According to r²SCAN, Ni1 Si1 Y2 in P2₁/m, no. 11 has a permittivity at 633 nm (ε1) of 1.6 and a permittivity at 633 nm (ε2) of 17.

At the r²SCAN level, C2 Mo1 Sc1 in R3̄m, no. 166 shows a permittivity at 633 nm (ε1) of 8.5 and a permittivity at 633 nm (ε2) of 18.